{"compound": "Na2PuGeS4", "space_group": "#10", "method": "r²SCAN", "energy separation to the next valence band of the same spin [eV]": 0.00}